Simulation summary

compound  space group  theory  result
La2MgNiO6  R-3  r²SCAN+U+rVV10  volume of the unit cell (hexagonal axes) 338.7 Å³; number of atoms in the cell 30
CoNiSi4  P4/mmm  AM05  volume of the unit cell 75.42 Å³; number of formula units Z 1
CdSSnTe  Pmm2  PET-OMAD-S (machine-learned potential)  volume of the unit cell (4 atoms) 108.5 Å³; volume per atom 27.12 Å³
Ca2Ge5La3  P21/c  r2SCAN  volume of the unit cell 1063 Å³; number of atoms in the cell 40
BrClLuS2Sc  Pmm2  optB88-vdW  volume of the unit cell 152.0 Å³; number of formula units Z 1; volume per atom 25.33 Å³
CaCuScSe2Te  Cmcm  r2SCAN  volume of the unit cell (Z = 4) 572.4 Å³; volume per atom 23.85 Å³
HfO9Pb3Ti2  Cmm2  SevenNet-0 (machine-learned potential)  volume of the unit cell (30 atoms) 413.8 Å³
Ba3O5Zn2  Cmce  r2SCAN  volume of the unit cell (Z = 8) 1399 Å³
Fe3Mn3Si2Ti3Zr  P3m1  r2SCAN  volume of the unit cell 163.6 Å³; number of atoms in the cell 12
Al4As3P  P-43m  PET-OMat-S+D3(BJ) (machine-learned potential)  volume of the unit cell 176.8 Å³; number of atoms in the cell 8
Al2Mg2Zn3  C2/m  r2SCAN  volume of the unit cell (Z = 2) 234.4 Å³
Al2Ni5Pd  I4/mmm  PET-OMat-S (machine-learned potential)  volume of the unit cell 190.5 Å³; number of atoms in the cell 16
Cl9LiMn2Tl3  P-3m1  r²SCAN+U  volume of the unit cell 365.7 Å³; number of atoms in the cell 15; volume per atom 24.38 Å³
TiAl8  I4/mmm  HSE06  volume of the unit cell (18 atoms) 291.5 Å³
O5SrV2  Cccm  r²SCAN+U  volume of the unit cell 994.6 Å³; number of formula units Z 8
O4PdZn3  P42/mmc  r2SCAN  volume of the unit cell (16 atoms) 192.3 Å³
O4SbY  Cmmm  LDA  volume of the unit cell (12 atoms) 153.5 Å³
AlLuMgSe4  Imma  r²SCANh  volume of the unit cell (Z = 4) 676.2 Å³
CoO6WY  P-31c  PBE+U  volume of the unit cell 218.3 Å³; number of atoms in the cell 18
Al5P4As  Imm2  GFN1-xTB (tight binding)  volume of the unit cell 429.1 Å³; number of formula units Z 2; volume per atom 21.45 Å³
Zr4N2O5  I4cm  HSE06  volume of the unit cell 1040 Å³; number of atoms in the cell 88
AgSn3SbTe5  R3m  r2SCAN  volume of the unit cell (hexagonal axes) 931.2 Å³; number of atoms in the cell 30
CGe  Pmm2  GFN1-xTB (tight binding)  volume of the unit cell 103.4 Å³; number of formula units Z 4
AlLa2Te  P4/mmm  HISS  volume of the unit cell (Z = 1) 133.8 Å³
I6LiNaSn2  R3  MS0  volume of the unit cell (hexagonal axes) 1157 Å³; number of atoms in the cell 30; volume per atom 38.58 Å³
AuCuIn8  C222  PBEsol  volume of the unit cell (20 atoms) 465.1 Å³
CuCN2  R-3m  r2SCAN  volume of the unit cell (hexagonal axes) 121.0 Å³; number of atoms in the cell 12; volume per atom 10.08 Å³
LiGd4O2N3  C2/m  r2SCAN  volume of the unit cell 295.2 Å³; number of formula units Z 2
Mg4SeTe3  R3m  r2SCAN  volume of the unit cell (hexagonal axes) 763.5 Å³; number of formula units Z 3; volume per atom 31.81 Å³
S6Ta2W  P63/mcm  PBEsol  volume of the unit cell 333.4 Å³; number of atoms in the cell 18; volume per atom 18.52 Å³
Cs2Np2RhSe6  P-1  r²SCAN+rVV10  volume of the unit cell 351.8 Å³; number of formula units Z 1; volume per atom 31.98 Å³
Ba2S2Se2Si  P21/m  r²SCAN+rVV10  volume of the unit cell (Z = 2) 396.6 Å³; volume per atom 28.33 Å³